Calculated properties

## IrTa (Pmma, orthorhombic)
GGA-PBEsol results
volume of the conventional unit cell (Z = 6): 187.5 Å³
volume per atom: 15.62 Å³

## PbCuCoCr (F-43m, cubic)
MACE-MPA-0 (machine-learned potential) results
volume of the conventional unit cell: 244.3 Å³
number of formula units Z: 4
volume per atom: 15.27 Å³

## RuMn3Ca4Si4 (P-4m2, tetragonal)
r²SCAN results
volume of the conventional unit cell: 242.3 Å³
number of atoms in the cell: 12

## BeGa2S4 (Pnma)
r2SCANh results
volume of the conventional unit cell: 537.6 Å³
number of formula units Z: 4

## PtCa2GeP4 (C2/c, monoclinic)
r²SCAN results
volume of the conventional unit cell: 682.6 Å³
number of atoms in the cell: 32

## Al (Fm-3m, cubic)
GGA-PBE results
volume of the conventional unit cell (4 atoms): 65.71 Å³

## BaY3Ru (Pmma)
r2SCAN+SOC results
volume of the conventional unit cell (10 atoms): 337.3 Å³
volume per atom: 33.73 Å³

## TaCuO3 (R-3c, rhombohedral)
GGA-PBEsol results
volume of the conventional unit cell (hexagonal axes): 328.6 Å³
number of formula units Z: 6

## RbCa2Ta3O10 (P4/mmm)
HSE results
volume of the conventional unit cell: 231.2 Å³
number of formula units Z: 1
volume per atom: 14.45 Å³

## Zr2O (P-3m1)
r²SCAN results
volume of the conventional unit cell: 48.30 Å³
number of atoms in the cell: 3

## karrooite (Ti2MgO5) (Cmcm, orthorhombic)
HSE results
volume of the conventional unit cell (32 atoms): 360.6 Å³
volume per atom: 11.27 Å³

## LaPdSb2 (P4/nmm)
r2SCAN+rVV10 results
volume of the conventional unit cell: 204.9 Å³
number of formula units Z: 2

## C2N4Cl2 (P21/c, monoclinic)
HSE06+D3 results
volume of the conventional unit cell: 258.4 Å³
number of atoms in the cell: 16

## ordered Hf0.75Zr0.25O2 (P-43m, cubic)
PET-OMat-S (machine-learned potential) results
volume of the conventional unit cell (12 atoms): 133.4 Å³

## Sr3CrF8 (Immm)
r2SCAN+U results
volume of the conventional unit cell (Z = 2): 361.2 Å³

## PtIr (P4/nmm, tetragonal)
HSE results
volume of the conventional unit cell (4 atoms): 58.32 Å³